compound, space group, functional, result
Ba₃SrCa, "Cmcm, No. 63", r²SCAN, EFG asymmetry (Sr) 0.58; EFG asymmetry (Ca) 0.52
ScMgHf₂N, "P4/mmm, No. 123", r²SCAN, plasma energy 4.05 eV; Fermi-surface rms average of vF 4.95 ×10⁵ m/s; λ × ρ0 14.9 ×10⁻¹⁶ Ω m²; lowest plasma frequency ωp 3.97 eV; ħω_p (max) 4.20 eV; product of resistivity and electron mean free path along the most favourable axis 14.0 ×10⁻¹⁶ Ω m²